Within HSE06 hybrid DFT, Y3AuZn2 [P4/mmm] is found to have a frequency of the lowest Γ-point optical mode (negative values denote imaginary frequencies) of 64.50 1/cm.

BaGe₂P₂ [#105] was studied in r2SCAN meta-GGA, where its m_e* (∥ ab) equals 0.30 m₀ and its electron effective mass along c equals 0.54 m₀.

A dilute Y impurity in YNb₁₅B₁₆ [#35] was studied in r2SCAN meta-GGA, where its dissolution energy of the dopant equals 1.39 eV, its E_sol(dopant) at the solubility limit equals 1.65 eV, its solute misfit volume ΔV equals 7.4 Å^3 and its binding energy of the impurity-vacancy pair equals 0.18 eV.

Within r²SCAN+rVV10, TlUH₂F₈ [#2] is found to have a formation energy relative to the convex hull of 19 meV per atom, a cohesive energy of 4.47 eV per atom, a D_calc of 5.57 g/cc and a formation energy per atom including spin-orbit coupling of -2.793 eV per atom.

ZrZnGa [#194] was studied in r2SCAN meta-GGA, where its mean atomic volume equals 17.1 Å3/atom.

ordered Zr₂In₀.₅Al₀.₅ [#12] was studied in r2SCAN meta-GGA, where its bulk resistivity times mean free path along the axis where the product is largest equals 33.7 ×10⁻¹⁶ Ω m².

Within DFT-LDA, NiAgBi2 [P-3m1] is found to have an electronic DOS in a window of about ±0.2 eV centered on the Fermi energy of 0.410 states/eV per atom, an average Fermi velocity of 6.915 10⁵ m/s, a polycrystalline shear modulus in the Voigt-Reuss-Hill approximation of 30.30 GPa, an E_VRH of 81.97 GPa, an elastic stiffness constant C11 of 130.6 GPa and an elastic stiffness constant C12 of 78.67 GPa.

Within r²SCAN+rVV10, CsCaDyCl₆ [#149] is found to have a hole effective mass in the ab plane of 6.8 m₀ and a c-axis hole mass m_h,c of 8.2 m₀.

Within r2SCAN meta-GGA, Rh2PdAuNi4Ge4 [I4mm] (+1.6% biaxial strain in the (001) plane) is found to have a lattice constant a of 5.173 Å, a c of 12.26 Å, a D_calc of 10.47 g/cc, a mean distance to the closest neighbouring atom of 2.384 Å, a shortest Ge–neighbor distance in the first coordination shell of 2.346 Å and a largest Ge–ligand distance in the first coordination shell of 2.690 Å.

a (011̄2)-oriented CsMgH₃ surface [#166] (outermost layer a half-occupied layer of H, subsurface Cs, from the bulk band edges) was studied in r2SCAN meta-GGA, where its CBM depth below vacuum equals 1.03 eV.

Within r2SCAN meta-GGA, a (100)-oriented PdAuZn₂ surface [#123] (outermost layer a half-occupied layer of Zn, subsurface PdAu) is found to have a workfunction of 4.10 eV.

Within r2SCAN meta-GGA, Ca2IrGa3 [R-3m] is found to have a PDOS(E_F) of calcium 3d orbitals per eV per atom of Ca of 0.27, a PDOS(E_F) of iridium 5d orbitals per eV per atom of Ir of 0.59, a PDOS(E_F) of gallium 4s orbitals per eV per atom of Ga of 0.034 and a PDOS(E_F) of gallium 4p orbitals per eV per atom of Ga of 0.32.